Calculated properties

crystal & symmetry & system & functional & remark & result \\
\hline
AuFeMn2N & P4/mmm & - & DFT (r2SCAN) & - & field gradient Vzz (N) -0.96 ×10²¹ V/m²; field gradient's asymmetry (N) 0.00; quadrupole coupling size (N) 0.477 MHz; highest NQR line (N) 0.358 MHz \\
Sn5SrBa4O15 & R-3m & - & r2SCAN shifted to the HSE06 gap & - & calculated onset above band gap 0.56 eV; onset of direct absorption at 10 per μm 5.46 eV; direct absorption at 589 nm 0.00 per μm; efficiency of an ideal solar cell 0.5 μm thick by direct absorption 2.4 % \\
Na2Cu(C5O5)2·6H2O & P-1 & - & r2SCAN+rVV10 & - & shear modulus 12.2 GPa; Young's modulus 32.3 GPa; Poisson ratio 0.32; density 2.07 g/cm³; hydrostatic bulk modulus 24.5 GPa; universal anisotropy index 5.0 \\
ScAmB2O6 & R-3 & - & DFT (r2SCAN) & - & quadrupole coupling size (B) 2.67 MHz; highest NQR line (B) 1.33 MHz; field gradient Vzz (O) -5.47 ×10²¹ V/m²; field gradient's asymmetry (O) 0.84; quadrupole coupling size (O) 3.39 MHz; highest NQR line (O) 0.919 MHz \\
IGTO glass (In:Sn:Ga = 69:16:15) & - & - & DFT (r2SCAN) & a learned potential made the glass & static dielectric constant 16.4 \\
Ru6Sr4O18Cl & I23 & - & DFT (r2SCAN) & - & plasma frequency 0.70 eV; rms Fermi velocity 1.16 ×10⁵ m/s; resistivity times mean free path 131 ×10⁻¹⁶ Ω m²; spin polarisation of current 53 % \\
Li7SbSe2 & I4/mmm & - & DFT (r2SCAN) & - & volume 17.9 Å³/atom \\
YSc2Ge & P4/mmm & - & DFT (r2SCAN) & - & volume 23.6 Å³/atom \\
In5Pd2Ti4 & P2/m & - & DFT (r2SCAN) & - & volume 19.0 Å³/atom \\
AgCu7Pd4 & P-1 & - & DFT (r2SCAN) & - & states at the Fermi level per eV per atom of its element (Pd 4d) 0.27; states at the Fermi level per eV per atom of its element (Cu 3d) 0.11; states at the Fermi level per eV per atom of its element (Ag 4d) 0.059 \\
Al5InSr2Ba3 & P-6m2 & - & DFT (r2SCAN) & - & formation energy -0.32 eV/atom \\
Ca2SiS4 & Pnma & S on Si's site & r2SCAN with HSE06 band edges & - & transition level above valence band (-1/-2) 2.43 eV; transition level below conduction band (-1/-2) 1.83 eV; transition level above valence band (-2/-4) 3.40 eV; transition level below conduction band (-2/-4) 0.86 eV \\
LaAsSb & P4/nmm & - & mBEEF & - & density of states within about 0.4 eV of the Fermi level 0.653 states/eV per atom \\
C3H10Cl2N2O4 & P-1 & - & hybrid DFT (HSE06) & - & calculated least direct gap 7.62 eV; calculated band gap with spin-orbit coupling 7.55 eV \\
SnZnRu2 & Fm-3m & - & DFT (r2SCAN) & - & states at the Fermi level 0.86 per eV per atom \\
Zn5Pd4Zr & P4/mmm & - & DFT (r2SCAN) & - & formation energy -0.52 eV/atom \\
PuP2IO8 & C2/m & - & r2SCAN+U & - & volume 19.3 Å³/atom \\
Ag2HgGeTe4 & I-4 & - & r2SCAN+rVV10 & - & states at Fermi level with spin-orbit coupling 0.008 per eV per atom \\
C8H4Br2O2 & C2/c & - & r2SCAN+rVV10 & - & elastic constant (C11) 25.4 GPa; elastic constant (C12) 9.3 GPa; elastic constant (C13) 15.5 GPa; elastic constant (C22) 18.7 GPa; elastic constant (C23) 5.4 GPa; elastic constant (C33) 21.0 GPa \\
MnTeS2 & R-3m & biaxially strained by +2% in the (0001) plane & PBEsol+DMFT & - & largest lasting moment of a d shell in the paramagnet 2.687 μB; largest instantaneous moment of a d shell 3.039 μB \\
Y4C7 & P2_1/c & p-type carriers & HSE06 + SOC & - & highest power factor over relaxation time (with a coefficient of at least 100 microvolt per K, 300 K) 6.9 ×10¹⁰ W/(m K² s) \\
V2LaLi2O6 & P4/mmm & double counting: following, bands: pbesol, kelvin: 600 & PBEsol+DMFT at 600 K & - & magnetic ions' share of the states at the poorer edge of the gap by DMFT, taken as 0 if there is no gap or a wide band sets it 0.00 % \\
Sn4AuPt3Sr2 & P-4m2 & Sn-119 Mossbauer data & DFT (r2SCAN) & - & mean isomer shift against CaSnO3 or SnO2 1.74 mm/s \\
InCuBe2Te4 & I-42m & - & PET-OMat-S (machine-learned potential) & - & shear modulus (Hill average) 27.91 GPa; Young's modulus (Hill average) 70.43 GPa; elastic constant C11 73.30 GPa; elastic constant C12 35.95 GPa; elastic constant C13 36.90 GPa; elastic constant C33 77.91 GPa \\
Cr2SrP2 & I4/mmm & - & DFT (r2SCAN) & - & vibrational free energy (50 K) 39 meV/atom; vibrational free energy (100 K) 36 meV/atom; vibrational free energy (200 K) 21 meV/atom; vibrational free energy (298 K) -5 meV/atom; vibrational free energy (600 K) -124 meV/atom; vibrational free energy (1000 K) -341 meV/atom \\
Pt3SrSi2 & P6_3/mmc & - & OFR2 & doubtful: it includes the strain energy of another functional's geometry & formation energy -0.83 eV/atom \\
ordered Sn0.125Si0.875 & P2_1/m & V_Si^{0} defect (site 6 of 7), simulation box of 32 atoms & TM & - & density of states within about 0.4 eV of the Fermi level 0.161 states/eV per atom \\
OsURbO6 & Imma & - & DFT (r2SCAN) & - & electron effective mass 2.80 m_e \\
AuV2 & C2/m & uniaxial strain ∥ [001]: -0.8% & DFT (r2SCAN) & - & lowest optical phonon at the zone centre (negative if imaginary) 94.98 cm⁻¹ \\
MoZrS4 & Pm & (001) biaxial strain, ε_∥ = +3%, ε_⊥ = 0 & GFN1-xTB (tight binding) & doubtful: it relaxed to a cell whose proportions differ from the given one's by over 8%; without LO-TO splitting & highest zone-center phonon 328 cm-1 \\
InNiMg5 & P4/mmm & biaxially strained by +1.5% in the (001) plane & N12 & - & calculated band gap 0.00 eV \\
GdInI & P-3m1 & - & hybrid DFT (HSE06) & - & calculated least direct gap 0.46 eV; calculated band gap with spin-orbit coupling 0.16 eV \\